Calculated properties

crystal & space group & method & result \\
\hline
ZnHfN2 & P3m1, #156 & r2SCAN & square root of the per-axis mean-square displacement (MSD) of Zn at 0 K 0.043 angstrom; square root of the per-axis mean-square displacement (MSD) of Hf at 0 K 0.028 angstrom; square root of the per-axis mean-square displacement (MSD) of N at 0 K 0.051 angstrom \\
BaMnSe2 & P21/c & r²SCAN+rVV10 & square root of the per-axis mean-square displacement (MSD) of Ba at 0 K 0.041 angstrom; square root of the per-axis mean-square displacement (MSD) of Mn at 0 K 0.050 angstrom; square root of the per-axis mean-square displacement (MSD) of Se at 0 K 0.047 angstrom \\
lead bromochloride & Pnma, #62 & r²SCAN+rVV10 & square root of the per-axis mean-square displacement (MSD) of Pb at 0 K 0.044 angstrom; square root of the per-axis mean-square displacement (MSD) of Br at 0 K 0.052 angstrom; square root of the per-axis mean-square displacement (MSD) of Cl at 0 K 0.059 angstrom \\
6H-perovskite Ba3TiIr2O9 & - & r2SCAN & square root of the per-axis mean-square displacement (MSD) of Ba at 0 K 0.036 angstrom; square root of the per-axis mean-square displacement (MSD) of Ti at 0 K 0.040 angstrom; square root of the per-axis mean-square displacement (MSD) of Ir at 0 K 0.025 angstrom; square root of the per-axis mean-square displacement (MSD) of O at 0 K 0.057 angstrom \\
Ca8N4Se & F-43m, #216 & r2SCAN & square root of the per-axis mean-square displacement (MSD) of Ca at 0 K 0.052 angstrom; square root of the per-axis mean-square displacement (MSD) of N at 0 K 0.064 angstrom; square root of the per-axis mean-square displacement (MSD) of Se at 0 K 0.050 angstrom \\
Hg3ZrS2Cl6 & P21/c, #14 & r²SCAN+rVV10 & square root of the per-axis mean-square displacement (MSD) of Hg at 0 K 0.044 angstrom; square root of the per-axis mean-square displacement (MSD) of Zr at 0 K 0.042 angstrom; square root of the per-axis mean-square displacement (MSD) of S at 0 K 0.053 angstrom; square root of the per-axis mean-square displacement (MSD) of Cl at 0 K 0.066 angstrom \\
ordered Mg0.5Zn0.5Te & R3m, #160 & r²SCAN+rVV10 & square root of the per-axis mean-square displacement (MSD) of Mg at 0 K 0.062 angstrom; square root of the per-axis mean-square displacement (MSD) of Zn at 0 K 0.052 angstrom; square root of the per-axis mean-square displacement (MSD) of Te at 0 K 0.042 angstrom \\
Rh2(SeO3)3 & P63/m, #176 & r2SCAN & square root of the per-axis mean-square displacement (MSD) of Rh at 0 K 0.033 angstrom; square root of the per-axis mean-square displacement (MSD) of Se at 0 K 0.037 angstrom; square root of the per-axis mean-square displacement (MSD) of O at 0 K 0.060 angstrom \\
Cs2AgTaS4 & Fddd, #70 & r²SCAN+rVV10 & square root of the per-axis mean-square displacement (MSD) of Cs at 0 K 0.053 angstrom; square root of the per-axis mean-square displacement (MSD) of Ag at 0 K 0.054 angstrom; square root of the per-axis mean-square displacement (MSD) of Ta at 0 K 0.036 angstrom; square root of the per-axis mean-square displacement (MSD) of S at 0 K 0.060 angstrom \\
BaV10O15 & Cmce, #64 & r²SCAN+U & square root of the per-axis mean-square displacement (MSD) of Ba at 0 K 0.040 angstrom; square root of the per-axis mean-square displacement (MSD) of V at 0 K 0.037 angstrom; square root of the per-axis mean-square displacement (MSD) of O at 0 K 0.052 angstrom \\
SrZn2N2 & P-3m1, #164 & r2SCAN & square root of the per-axis mean-square displacement (MSD) of Sr at 0 K 0.038 angstrom; square root of the per-axis mean-square displacement (MSD) of Zn at 0 K 0.042 angstrom; square root of the per-axis mean-square displacement (MSD) of N at 0 K 0.056 angstrom \\
Ba3Sc2Bi4 & C2/m & r²SCAN+rVV10 & square root of the per-axis mean-square displacement (MSD) of Ba at 0 K 0.044 angstrom; square root of the per-axis mean-square displacement (MSD) of Sc at 0 K 0.051 angstrom; square root of the per-axis mean-square displacement (MSD) of Bi at 0 K 0.038 angstrom \\
LaMn3Cr4O12 & Im-3 & r²SCAN+U & square root of the per-axis mean-square displacement (MSD) of La at 0 K 0.031 angstrom; square root of the per-axis mean-square displacement (MSD) of Mn at 0 K 0.040 angstrom; square root of the per-axis mean-square displacement (MSD) of Cr at 0 K 0.034 angstrom; square root of the per-axis mean-square displacement (MSD) of O at 0 K 0.052 angstrom \\
K2SnO2 & P212121, #19 & r2SCAN & square root of the per-axis mean-square displacement (MSD) of K at 0 K 0.064 angstrom; square root of the per-axis mean-square displacement (MSD) of Sn at 0 K 0.040 angstrom; square root of the per-axis mean-square displacement (MSD) of O at 0 K 0.066 angstrom \\
SrMoO3 & P21/m & r²SCAN+U & square root of the per-axis mean-square displacement (MSD) of Sr at 0 K 0.042 angstrom; square root of the per-axis mean-square displacement (MSD) of Mo at 0 K 0.030 angstrom; square root of the per-axis mean-square displacement (MSD) of O at 0 K 0.059 angstrom \\
Cu2GaBS4 & I-4, #82 & r2SCAN & square root of the per-axis mean-square displacement (MSD) of Cu at 0 K 0.050 angstrom; square root of the per-axis mean-square displacement (MSD) of Ga at 0 K 0.041 angstrom; square root of the per-axis mean-square displacement (MSD) of B at 0 K 0.058 angstrom; square root of the per-axis mean-square displacement (MSD) of S at 0 K 0.046 angstrom \\